First-principles data

formula & space group & system & functional & remark & result \\
\hline
In5GaP3As3 & Pmm2 & neutral Ga interstitial, 24-atom cell, from the pure elements & DFT-HSE06 & doubtful: it includes the strain energy of another functional's geometry & defect formation enthalpy ΔHf 2.88 eV \\
CoV₃O₈ & P1 & - & r2SCAN+U & - & hull distance 47 meV atom⁻¹; crystallographic density Dx 4.08 g cm⁻³ \\
LaAg₁₂ & I4/mmm & - & DFT-r2SCAN & - & electric field gradient Vzz at La -0.65 ×10²¹ V/m²; EFG asymmetry (La) 0.00; La quadrupolar coupling constant CQ (absolute value) 3.24 MHz; La NQR frequency ν_NQR (highest line) 0.695 MHz \\
Ba2Pb2As2O & I4/mmm & on the lattice of Ba2Ca2As2O & DFT-HSE06 & - & minimum optical phonon frequency ω_min at the Γ point (imaginary modes negative) -69.83 1/cm \\
Zn₂Cd₃S₂Te₃ & Imm2 & - & DFT (LDA) & - & ΔHf -0.50 eV/atom \\
Pb2O(SO4) & C2/m & - & DFT-r2SCAN & - & n-type DOS effective mass 0.64 m₀; effective density of states in the conduction band at 300 K 1.3e+19 cm⁻³; spacing of the two lowest CBs 0.88 eV; hole effective mass mh* 2.6 m₀; density-of-states mass md* for holes 6.3 m₀; VB effective density of states at 300 K 3.9e+20 cm⁻³ \\
Sc₄Ni₁₃C₄ & Cmmm & - & DFT-r2SCAN & - & volume per atom 11.9 A^3/atom \\
NpSi & Cmcm & - & DFT-r2SCAN & - & DOS(EF) (with SOC) 0.74 per eV per atom \\
YMgAu4Zn2 & R-3m & - & DFT-r2SCAN & - & DOS(EF) (with SOC) 0.39 per eV per atom \\
Fr₂KMoCl₆ & Fm3̄m & - & r2SCAN+U+rVV10 & - & ΔHf -1.95 eV/atom \\
wolframite indium orthoniobate & - & - & DFT-r2SCAN & - & frequency of the most intense Raman mode 496 1/cm; percent area of the most intense Raman band 14; scattering efficiency of the strongest Raman line 170 ×10⁻⁹ per cm per sr; spectrally integrated Raman efficiency (all bands) 1200 ×10⁻⁹ per cm per sr; average electronic contribution to the dielectric constant 4.84 \\
GaSeBr & Pnnm & - & HSE06+D3 & - & volume per atom 26.7 A^3/atom \\
Zn₂GaSbN₄ & Pna2₁ & - & r2SCAN+rVV10 & - & calculated bandgap energy 1.04 eV \\
Na₂BeB₂O₅ & C2/c & lithium-on-beryllium substitution (LiBe) & DD-RSH-CAM & further charges may be stable & (1+/0) thermodynamic transition level above the valence band edge 3.12 eV; (1+/0) thermodynamic transition level below the conduction band edge 6.52 eV; (0/1-) thermodynamic transition level above the valence band edge 3.30 eV; (0/1-) thermodynamic transition level below the conduction band edge 6.34 eV \\
ThPd₂Ge₂ & I4/mmm & - & DFT-r2SCAN & - & DOS(EF) (with SOC) 0.42 per eV per atom \\
silver gallium germanium sulfide & I4̄ & germanium antisite on the gallium site (GeGa) & r2SCAN with HSE06 band edges & - & ZPL energy for hole capture by the 0 charge state 2.16 eV; Franck–Condon shift for hole capture at charge 0 0.65 eV; mean energy of the phonons coupled to hole capture by a centre of charge 0 33 meV; lower bound on the Huang–Rhys factor S for hole capture in charge state 0 19.7; classical nonradiative hole-trapping barrier (defect charge 0 before capture) 0.88 eV; emission peak energy for radiative hole capture in charge state 0 1.51 eV \\
YCoIn₅ & P4/mmm & +1.6% [001] uniaxial strain & DFT (LDA) & - & near-Fermi-level density of states (DOS, window half-width ≈ 0.2 eV) 0.342 states/eV per atom; strain-induced change in total energy 1.875 meV atom⁻¹; uniaxial normal stress (compression negative) 1.812 GPa \\
BAlAs₂ & Pmm2 & +3% (001) biaxial strain & SCAN+rVV10 & - & strain-induced change in total energy 17.33 meV atom⁻¹; average in-plane stress (tensile positive) 5.030 GPa \\
ordered MnAl₁.₅Ga₁.₅ & C222 & - & BLYP & - & magnetic moment 0.49 μB per atom \\
AlSb(001)–RhSi interface & - & - & r2SCAN with HSE06 band edges & this method failed a lab check: a barrier's change between two contacts on one III–V crystal; this method failed a lab check: a barrier's change between two nitrides or other such compounds on Si or Ge & Schottky barrier Φn 0.94 eV; Schottky barrier Φp 0.63 eV \\
La12MgAl3 & P4/mmm & - & DFT-r2SCAN & metallic, and in good metals electrons carry most of the heat & Pugh ratio (K/G) 1.79; longitudinal sound velocity 3.28 km s⁻¹; transverse wave speed cT 1.86 km s⁻¹; vm 2.06 km s⁻¹; Debye characteristic temperature 194 K; theoretical minimum κL 0.39 W/m-K \\
Li4Fe3Sb(PO4)4 & P1 & - & r2SCAN+U & - & hull distance 73 meV atom⁻¹; crystallographic density Dx 3.70 g cm⁻³; DFT+SOC formation energy -2.255 eV/atom \\
Co₂Au₂O₅ & C2/m & - & r2SCAN+U & the magnetic order is undecided & magnetic moment 0.39 μB per atom \\
ZrIr2 on H-terminated diamond(001) & - & - & r2SCAN with HSE06 band edges & this method failed its lab check & Schottky barrier Φn 4.07 eV; Schottky barrier Φp 1.23 eV \\